Calculated properties

## cubic Sr<sub>2</sub>GaNbO<sub>6</sub> in Fm-3m
DFT (r2SCAN) results
average Bader volume of Sr: 15.8 Å3
average Bader volume of Ga: 6.7 Å3
average Bader volume of Nb: 8.6 Å3
average Bader volume of O: 12.7 Å3

## hexagonal BaFe<sub>2</sub>In<sub>9</sub> in P6/mmm
DFT (r2SCAN) results
average Bader volume of Ba: 31.3 Å3
average Bader volume of Fe: 15.5 Å3
average Bader volume of In: 25.7 Å3

## cubic Y<sub>2</sub>PdAl in Fm-3m
DFT (r2SCAN) results
average Bader volume of Y: 16.6 Å3
average Bader volume of Pd: 29.5 Å3
average Bader volume of Al: 28.7 Å3

## La3TiN4 in Pmn21
DFT (r2SCAN) results
average Bader volume of La: 22.9 Å3
average Bader volume of Ti: 9.2 Å3
average Bader volume of N: 17.9 Å3

## monoclinic ScZn<sub>11</sub>Si in C2/m
DFT (r2SCAN) results
average Bader volume of Sc: 12.8 Å3
average Bader volume of Zn: 14.7 Å3
average Bader volume of Si: 17.5 Å3

## monoclinic La<sub>6</sub>Bi<sub>3</sub>AsTe<sub>2</sub> in C2/m
r2SCAN+rVV10 results
average Bader volume of La: 24.7 Å3
average Bader volume of Bi: 45.9 Å3
average Bader volume of As: 38.6 Å3
average Bader volume of Te: 43.3 Å3

## triclinic MgV<sub>6</sub>O<sub>5</sub>F<sub>19</sub> in P1
r2SCAN+U+rVV10 results
average Bader volume of Mg: 4.5 Å3
average Bader volume of V: 6.5 Å3
average Bader volume of O: 13.9 Å3
average Bader volume of F: 13.6 Å3

## β-K<sub>3</sub>AlF<sub>6</sub> in I4/m
DFT (r2SCAN) results
average Bader volume of K: 18.9 Å3
average Bader volume of Al: 3.0 Å3
average Bader volume of F: 15.2 Å3

## monoclinic Ag<sub>2</sub>Hg<sub>7</sub>P<sub>8</sub>Br<sub>6</sub> in C2/m
DFT (r2SCAN) results
average Bader volume of Ag: 20.0 Å3
average Bader volume of Hg: 24.9 Å3
average Bader volume of P: 19.5 Å3
average Bader volume of Br: 33.5 Å3

## Ag2Au2Ge in C2/m
DFT (r2SCAN) results
average Bader volume of Ag: 16.7 Å3
average Bader volume of Au: 19.6 Å3
average Bader volume of Ge: 16.1 Å3

## monoclinic C<sub>16</sub>H<sub>14</sub>Cu<sub>2</sub>I<sub>2</sub>N<sub>4</sub>S<sub>2</sub> in P2<sub>1</sub>/c
r2SCAN+rVV10 results
average Bader volume of Cu: 16.6 Å3
average Bader volume of C: 9.5 Å3
average Bader volume of N: 14.3 Å3
average Bader volume of H: 6.0 Å3
average Bader volume of S: 25.7 Å3
average Bader volume of I: 42.3 Å3

## hexagonal Am<sub>2</sub>AtBr<sub>3</sub> in P6<sub>3</sub>mc
r2SCAN+rVV10 results
average Bader volume of Am: 24.8 Å3
average Bader volume of At: 52.6 Å3
average Bader volume of Br: 39.8 Å3